Calculated properties

[r²SCAN] CuLiNaF₄ (Imma): CBM effective mass = 9.70 m0
[PBEsol] Ga₂Au₂Se₃Te (C2) (remark: doubtful: the gap is so narrow that the bands may be inverted): CBM effective mass = 0.04 m0